DFT results

When ZrPd4Au4 (I4/mmm) is calculated with DFT (r2SCAN), the unit cell volume is 298.6 Å³ and the number of atoms in the cell is 18.
We ran r²SCAN+rVV10 on Li₃AlS₃ (No. 5) and found that its unit cell volume (28 atoms) is 499.0 Å³.
When Pd₆CoNi₂Sn₃ (No. 12) is calculated with MACE-MPA-0 (machine-learned potential), the unit cell volume is 372.0 Å³ and the number of atoms in the cell is 24.
When SrCo₂As₂O₈ (No. 2) is calculated with PBE+U, the unit cell volume (Z = 2) is 350.5 Å³ and the volume per atom is 13.48 Å³.